According to r2SCAN meta-GGA, monoclinic ScPt3Ge2 [C2/m, No. 12] has a Sc 3d contribution to N(E_F) in states per eV per Sc atom of 0.56, a Pt 5d contribution to N(E_F) in states per eV per Pt atom of 0.25, a Ge 4s contribution to N(E_F) in states per eV per Ge atom of 0.038 and a Ge 4p contribution to N(E_F) in states per eV per Ge atom of 0.31.